Task: estimate the PET-OMat (a learned potential that was trained on PBE), at its own relaxed structure and not DFT's result for iron pyrite (FeS<sub>2</sub>).
Answer: formation energy from the elements -0.5 eV per atom
Experimentally, it has a formation enthalpy of -178.2 kJ/mol (pyrite, 298 K).

Task: estimate the DFT (PBEsol) result for C<sub>2</sub>SiZr in #186 (remark: doubtful).
Answer: static k value 20

Task: estimate the DFT (r2SCAN) result for Cs<sub>2</sub>KNaSn<sub>4</sub> in #63.
Answer: energy above the hull (EAH) 25 meV atom⁻¹, atomisation energy per atom 2.40 eV per atom, density 3.92 g/cc and heat of formation with spin-orbit effects included -0.359 eV per atom

Task: estimate the band alignment in G0W0 (on r2SCAN's bands) result for the (010) surface of Li5AlCl8 in Cmmm.
Answer: G0W0 ionization potential of the most stable surface 9.78 eV and depth of the G0W0 conduction band minimum below the vacuum level at the most stable surface 1.05 eV

Q: What does hybrid DFT (HSE06) give for a nearest-neighbor N<sub>Si</sub>–Ge<sub>Si</sub> pair in Si?
A: The (1+/0) defect level above the top of the valence band is 0.33 eV, the (1+/0) defect level below the bottom of the conduction band is 0.81 eV, the (0/1-) defect level above the top of the valence band is 0.88 eV and the (0/1-) defect level below the bottom of the conduction band is 0.26 eV.

Q: What does DFT (r2SCAN) give for NiSn<sub>6</sub>Sr<sub>2</sub> in #164?
A: The L* value is 83, the CIELAB red-green coordinate a* is 1, the CIE 1976 b* coordinate is 1 and the CIE 1976 a,b chroma is 1.

Q: What does hybrid DFT (HSE06) give for K2TiTeO6 in Fm-3m?
A: The volume per atom is 12 Å³/atom.

Task: estimate the DFT (r2SCAN) result for Sc2BiS in R3m.
Answer: ratio of absorption cross-section to particle volume for a small sphere suspended in water at wavelengths of 400 to 700 nm 18 μm²/μm³ and ratio of absorption cross-section to particle volume for a small sphere suspended in water at wavelengths of 700 to 1350 nm 5.8 μm²/μm³

Task: estimate the MACE-MPA-0 (machine-learned potential) result for As<sub>4</sub>Pd<sub>3</sub>PtSr<sub>4</sub> in #5.
Answer: Voigt–Reuss–Hill shear modulus 26.71 GPa, Hill Young's modulus E<sub>H</sub> 70.06 GPa, maximum zone-centre vibrational frequency of the computational cell 184.0 cm-1, formation energy referenced to the I41md phases of SrPtAs and SrPdAs -4.761 meV atom⁻¹, Poisson's ratio (Voigt–Reuss–Hill average) 0.311 and longitudinal wave velocity of the polycrystalline aggregate 3.811 km s⁻¹

Task: estimate the DFT (r2SCAN) result for IrSb<sub>2</sub> in #14 (at T = 300 K).
Answer: upper cut-off frequency enclosing 50% of the integrated spectral thermal conductivity κ(ω) 59 cm-1 and upper cut-off frequency enclosing 90% of the integrated spectral thermal conductivity κ(ω) 120 cm-1

Task: estimate the r2SCAN+U result for NbVO4 in P21/c.
Answer: Nb local moment 0.04 Bohr magnetons and V local moment 1.50 Bohr magnetons

Task: estimate the DFT (r2SCAN) result for CrMn<sub>2</sub>Pd in #123.
Answer: density 7.69 g/cc, formation energy with respect to competing phases 36 meV atom⁻¹, atomisation energy per atom 3.75 eV per atom and DOS(E<sub>F</sub>) 0.64 per eV per atom

Task: estimate the DFT (r2SCAN) result for Ag<sub>3</sub>Mg<sub>2</sub>Y in #123.
Answer: ratio of absorption cross-section to particle volume for a small sphere suspended in water at wavelengths of 400 to 700 nm 31 μm²/μm³ and ratio of absorption cross-section to particle volume for a small sphere suspended in water at wavelengths of 700 to 1350 nm 3.6 μm²/μm³

Q: What does r2SCAN+rVV10 give for AcLaS<sub>4</sub>Tl<sub>2</sub> in #10?
A: The principal component of the electric field gradient at the lanthanum site is 5.49 ×10²¹ V/m², the electric field gradient asymmetry η at the lanthanum nucleus is 0.14, the absolute value of eQV_zz/h at the lanthanum nucleus is 27.3 MHz, the maximum lanthanum nuclear quadrupole resonance (NQR) frequency is 5.84 MHz, the principal component of the electric field gradient at the actinium site is 14.9 ×10²¹ V/m² and the electric field gradient asymmetry η at the actinium nucleus is 0.24.

Q: What does r2SCAN+rVV10 give for C<sub>12</sub>H<sub>16</sub>CdK<sub>2</sub>N<sub>12</sub>O<sub>16</sub> in #12?
A: The volume per atom is 10 Å³/atom.

Q: What does DFT (r2SCAN) give for CoRuSi<sub>2</sub>Sr in #119?
A: The 3d orbital population per Co atom (occupied states) is 8.1, the E<sub>F</sub>-referenced center of mass of the occupied Co 3d partial DOS is -1.60 eV, the 4d orbital population per Ru atom (occupied states) is 7.7, the E<sub>F</sub>-referenced center of mass of the occupied Ru 4d partial DOS is -2.71 eV, the 3p orbital population per Si atom (occupied states) is 3.0 and the E<sub>F</sub>-referenced center of mass of the occupied Si 3p partial DOS is -3.15 eV.

Task: estimate the MACE-MPA-0 (machine-learned potential) result for TiMo3C2P2 in P3m1.
Answer: elastic stiffness coefficient c<sub>44</sub> 171.9 GPa, Poisson's ratio (Voigt–Reuss–Hill average) 0.269, longitudinal wave velocity of the polycrystalline aggregate 7.761 km s⁻¹, speed of sound (shear waves, polycrystal) 4.361 km s⁻¹ and Debye characteristic temperature from elastic data 628.3 K

Q: What does DFT (r2SCAN) give for BaZnSi in P-6m2?
A: The absolute value of eQV_zz/h at the zinc nucleus is 35.1 MHz, the maximum zinc nuclear quadrupole resonance (NQR) frequency is 10.5 MHz, the principal component of the electric field gradient at the silicon site is -0.53 ×10²¹ V/m² and the electric field gradient asymmetry η at the silicon nucleus is 0.00.

Q: What does band alignment in G0W0 (on r2SCAN's bands) give for AsKMg(001) surface in #129?
A: The surface G0W0 ionization potential is 2.99 eV and the depth of the G0W0 conduction band minimum below the vacuum level at the most stable surface is 0.46 eV.

Task: estimate the DFT (PBEsol) result for MgHfPtPd in F-43m.
Answer: density of states within about 0.2 eV of the Fermi energy 0.532 states/eV per atom, avg. Fermi velocity v<sub>F</sub> 6.099 10⁵ m/s, Voigt–Reuss–Hill shear modulus 44.14 GPa, Hill Young's modulus E<sub>H</sub> 121.1 GPa, elastic stiffness coefficient c<sub>11</sub> 187.4 GPa and elastic stiffness coefficient c<sub>12</sub> 142.2 GPa

Task: estimate the DFT (r2SCAN) result for Ca<sub>5</sub>MnS<sub>6</sub> in #12.
Answer: average QTAIM charge of Ca 1.51 e, average QTAIM charge of Mn 1.30 e and average QTAIM charge of S -1.48 e

Q: What does DFT (r2SCAN) give for CoMn<sub>3</sub>V<sub>4</sub> in #47?
A: The Drude plasma frequency is 3.53 eV, the rms Fermi velocity ⟨v_F²⟩^(1/2) is 3.38 ×10⁵ m/s, the ρ<sub>0</sub> × λ is 15.0 ×10⁻¹⁶ Ω m², the lowest free-carrier plasma energy is 3.19 eV, the maximum plasma frequency is 4.01 eV and the product of bulk resistivity and mean free path (ρ<sub>0λ</sub>) along the optimal axis is 11.8 ×10⁻¹⁶ Ω m².

Q: What does r2SCAN+rVV10 give for Cs2U2S5 in Cmce?
A: The energy above the hull (EAH) is 0.0 meV atom⁻¹, the atomisation energy per atom is 4.98 eV per atom, the density is 6.06 g/cc and the heat of formation with spin-orbit effects included is -1.764 eV per atom.

Task: estimate the r2SCAN+rVV10 result for cubic K<sub>3</sub>Sb.
Answer: mean atoms-in-molecules (AIM) basin volume for K 24.7 Å3 and mean atoms-in-molecules (AIM) basin volume for Sb 73.1 Å3

Task: estimate the hybrid DFT (HSE06) result for BaNb<sub>2</sub>O<sub>11</sub>P<sub>2</sub> in #167.
Answer: formation energy from the elements -2.8 eV per atom

Q: What does PET-MAD-S 1.6+D3(BJ) (machine-learned potential) give for As<sub>5</sub>Ga<sub>6</sub>P in #156?
A: The volume per atom is 22 Å³/atom.

Q: What does DFT (r2SCAN) give for C<sub>11</sub>H<sub>17</sub>NO<sub>2</sub> in #4?
A: The r2SCAN band gap without spin-orbit coupling is 4.43 eV.

Task: estimate the DFT (r2SCAN) result for Ge<sub>6</sub>Ni<sub>6</sub>Sc in #191.
Answer: closest Ni–Ge contact distance 2.41 Å, Ge–Ge nearest-neighbor distance 2.44 Å and closest Sc–Ge contact distance 2.64 Å

Q: What does r2SCAN+rVV10 give for AuRb<sub>5</sub>Sb<sub>2</sub> in #166?
A: The volume per atom is 40 Å³/atom.

Q: What does r2SCAN+rVV10 shifted to the HSE06 gap give for Ca<sub>2</sub>K<sub>3</sub>PaS<sub>6</sub> in #12?
A: The photon energy hν at the 1 per micron onset of direct absorption is 3.58 eV, the calculated absorption onset relative to the band gap is 0.02 eV, the photon energy hν at the 10 per micron onset of direct absorption is 3.88 eV, the linear absorption coefficient (direct transitions, 589 nm) is 0.00 per μm and the theoretical maximum power conversion efficiency of a 0.5 μm thick solar cell from direct absorption is 0.7 %.

Task: estimate the DFT (r2SCAN) result for a nearest-neighbor O<sub>S</sub>–Cl<sub>S</sub> pair in molybdenite (MoS<sub>2</sub>) in #194.
Answer: lowest energy found relative to the nearest-neighbour configuration for defects 4.44 Å apart in charge state +1 0.16 eV and lowest energy found relative to the nearest-neighbour configuration for defects 4.77 Å apart in charge state +1 0.08 eV

Task: estimate the r2SCAN+U+rVV10 result for TlCdFe2I8 in P1.
Answer: formation energy from the elements -0.4 eV per atom